Compound	Space group	Case	Theory	Remark	Result
MgSeO3	Pnma	Mg vacancy	r2SCAN with HSE06 band edges	-	(-/2-) defect level above the top of the valence band 1.76 eV; (-/2-) defect level below the bottom of the conduction band 3.85 eV
monoclinic ordered Mg0.5Cd0.5Te0.75Se0.25	C2	V_Te, Wyckoff site 2a, x = 0, y = 0.26, z = 0	DD-RSH-CAM	further charges may be stable	(2+/0) defect level above the top of the valence band 1.60 eV; (2+/0) defect level below the bottom of the conduction band 1.27 eV